Calculated properties

Calculations on yttrium(II) oxide (Pmmn, no. 59) with r²SCAN yield an electrons outside the atoms per formula unit of 0.05.
Calculations on Y5Pd2Au (I4/mcm, no. 140) with r²SCAN yield an electrons outside the atoms per formula unit of 0.14.
Calculations on Y5Cu2Sb (I4/mcm, no. 140) with r²SCAN yield an electrons outside the atoms per formula unit of 0.28.
Calculations on La3Y2Bi3 (P63/mcm, no. 193) with r²SCAN+rVV10 yield an electrons outside the atoms per formula unit of 0.24.